Calculated properties

Formula; Symmetry; Functional; Result
Ba2AuNpS5; Cmc2_1; r2SCAN+rVV10; "barycentre of the filled part of the Np 5f band referenced to the Fermi energy -1.16 eV; number of electrons in occupied 3p states per S atom 4.8; barycentre of the filled part of the S 3p band referenced to the Fermi energy -2.36 eV"
ordered Sn3AsTe1.5Se0.5; C2/m; r2SCAN+rVV10; barycentre of the filled part of the Se 4p band referenced to the Fermi energy -3.44 eV
UTcS3; Pnma; r2SCAN meta-GGA; barycentre of the filled part of the S 3p band referenced to the Fermi energy -4.21 eV
LaNiP; I4_1md; r2SCAN meta-GGA; barycentre of the filled part of the P 3p band referenced to the Fermi energy -3.49 eV
ordered Ta0.5Nb1.5CAs; P3m1; r2SCAN meta-GGA; "barycentre of the filled part of the As 4s band referenced to the Fermi energy -12.08 eV; number of electrons in occupied 4p states per As atom 3.6; barycentre of the filled part of the As 4p band referenced to the Fermi energy -4.15 eV"
La6BiAs3P2; C2/m; r2SCAN+rVV10; "barycentre of the filled part of the Bi 6p band referenced to the Fermi energy -1.45 eV; number of electrons in occupied 4s states per As atom 1.5; barycentre of the filled part of the As 4s band referenced to the Fermi energy -9.67 eV; number of electrons in occupied 4p states per As atom 3.9; barycentre of the filled part of the As 4p band referenced to the Fermi energy -1.71 eV; number of electrons in occupied 3p states per P atom 4.0"
La6AsP2Te3; C2/m; r2SCAN+rVV10; "barycentre of the filled part of the As 4p band referenced to the Fermi energy -2.53 eV; number of electrons in occupied 3p states per P atom 3.8; barycentre of the filled part of the P 3p band referenced to the Fermi energy -2.64 eV; number of electrons in occupied 5s states per Te atom 1.6; barycentre of the filled part of the Te 5s band referenced to the Fermi energy -11.82 eV; number of electrons in occupied 5p states per Te atom 4.4"
Cu3SbSe4; P-43m; r2SCAN meta-GGA; barycentre of the filled part of the Se 4p band referenced to the Fermi energy -3.76 eV
Y4SbSe3; Cmmm; r2SCAN+rVV10; barycentre of the filled part of the Se 4p band referenced to the Fermi energy -5.21 eV
In8SbAs7; F-43m; r2SCAN+rVV10; "barycentre of the filled part of the Sb 5p band referenced to the Fermi energy -2.28 eV; number of electrons in occupied 4s states per As atom 1.5; barycentre of the filled part of the As 4s band referenced to the Fermi energy -10.74 eV; number of electrons in occupied 4p states per As atom 3.7; barycentre of the filled part of the As 4p band referenced to the Fermi energy -2.67 eV"
LaB2C2; P4/mbm; r2SCAN meta-GGA; barycentre of the filled part of the C 2p band referenced to the Fermi energy -4.98 eV
La3P2Te; P-3m1; r2SCAN+rVV10; "barycentre of the filled part of the Te 5s band referenced to the Fermi energy -11.78 eV; number of electrons in occupied 5p states per Te atom 4.5; barycentre of the filled part of the Te 5p band referenced to the Fermi energy -3.47 eV"
La5As4S; Immm; r2SCAN+rVV10; "barycentre of the filled part of the As 4p band referenced to the Fermi energy -2.29 eV; number of electrons in occupied 3p states per S atom 4.6; barycentre of the filled part of the S 3p band referenced to the Fermi energy -4.22 eV"
Ba2UTiTe7; Pnma; r2SCAN+rVV10; "barycentre of the filled part of the Ti 3d band referenced to the Fermi energy -2.32 eV; number of electrons in occupied 5s states per Te atom 1.8; barycentre of the filled part of the Te 5s band referenced to the Fermi energy -10.99 eV; number of electrons in occupied 5p states per Te atom 4.6; barycentre of the filled part of the Te 5p band referenced to the Fermi energy -2.58 eV"
Cu12Sb4S13 tetrahedrite; -; r2SCAN meta-GGA; barycentre of the filled part of the S 3p band referenced to the Fermi energy -3.90 eV
Cu2GeTeSe2; Imm2; r2SCAN meta-GGA; "barycentre of the filled part of the Te 5s band referenced to the Fermi energy -12.27 eV; number of electrons in occupied 5p states per Te atom 4.3; barycentre of the filled part of the Te 5p band referenced to the Fermi energy -3.91 eV; number of electrons in occupied 4p states per Se atom 4.7; barycentre of the filled part of the Se 4p band referenced to the Fermi energy -4.03 eV"
Y3CBi; Pm-3m; r2SCAN meta-GGA; barycentre of the filled part of the Bi 6p band referenced to the Fermi energy -3.57 eV
ordered La4Sb1.5As1.5; C2; r2SCAN+rVV10; "barycentre of the filled part of the Sb 5p band referenced to the Fermi energy -2.55 eV; number of electrons in occupied 4s states per As atom 1.5; barycentre of the filled part of the As 4s band referenced to the Fermi energy -10.58 eV; number of electrons in occupied 4p states per As atom 3.7; barycentre of the filled part of the As 4p band referenced to the Fermi energy -2.69 eV"
Cu2InTe3; Imm2; r2SCAN+rVV10; "barycentre of the filled part of the Te 5s band referenced to the Fermi energy -11.36 eV; number of electrons in occupied 5p states per Te atom 4.5; barycentre of the filled part of the Te 5p band referenced to the Fermi energy -2.90 eV"
Sr2MnPaS6; P2_1/c; r2SCAN meta-GGA; barycentre of the filled part of the S 3p band referenced to the Fermi energy -2.28 eV
SnVSe4; C2/m; r2SCAN+rVV10; barycentre of the filled part of the Se 4p band referenced to the Fermi energy -2.56 eV
KZnUTe3; P21/m; r2SCAN+rVV10; "barycentre of the filled part of the U 5f band referenced to the Fermi energy -0.71 eV; number of electrons in occupied 5s states per Te atom 1.8; barycentre of the filled part of the Te 5s band referenced to the Fermi energy -11.82 eV; number of electrons in occupied 5p states per Te atom 4.7; barycentre of the filled part of the Te 5p band referenced to the Fermi energy -3.25 eV"
Sn4BiSbTe2; P2/m; r2SCAN+rVV10; "barycentre of the filled part of the Te 5s band referenced to the Fermi energy -11.49 eV; number of electrons in occupied 5p states per Te atom 4.2; barycentre of the filled part of the Te 5p band referenced to the Fermi energy -3.08 eV"